Simulation summary

| crystal | symmetry | theory | result |
|---|---|---|---|
| CuFeSb | R3m | r2SCAN meta-GGA | shortest Fe–Fe bond length 2.48 angstrom; Fe–Cu nearest-neighbor distance 2.55 angstrom; shortest Cu–Cu bond length 2.56 angstrom; Cu–Sb nearest-neighbor distance 2.64 angstrom; Fe–Sb nearest-neighbor distance 2.64 angstrom |
| MnCeAsO | P4/nmm | r2SCAN meta-GGA | Ce–O nearest-neighbor distance 2.36 angstrom; Mn–As nearest-neighbor distance 2.54 angstrom |
| Ni3CoLa6 | P2_1/c | r2SCAN meta-GGA | La–Co nearest-neighbor distance 2.62 angstrom; La–Ni nearest-neighbor distance 2.73 angstrom |
| CuKSe | Cmcm | r²SCAN+rVV10 | Cu–Se nearest-neighbor distance 2.27 angstrom; K–Se nearest-neighbor distance 3.28 angstrom |
| TiAcRbSe4 | P2_1/m | r²SCAN+rVV10 | Ti–Se nearest-neighbor distance 2.36 angstrom; Ac–Se nearest-neighbor distance 3.13 angstrom; Rb–Se nearest-neighbor distance 3.47 angstrom |
| Rh4TiCa2As3 | P-4m2 | r2SCAN meta-GGA | Rh–As nearest-neighbor distance 2.44 angstrom; Ti–Rh nearest-neighbor distance 2.52 angstrom; Ca–As nearest-neighbor distance 3.08 angstrom |
| SnMg2La | P4/mmm | r2SCAN meta-GGA | La–Sn nearest-neighbor distance 3.30 angstrom; shortest Mg–Mg bond length 3.30 angstrom |
| IrRh2Mg8 | C2/m | r2SCAN meta-GGA | Mg–Rh nearest-neighbor distance 2.64 angstrom; Mg–Ir nearest-neighbor distance 2.72 angstrom; shortest Mg–Mg bond length 2.78 angstrom |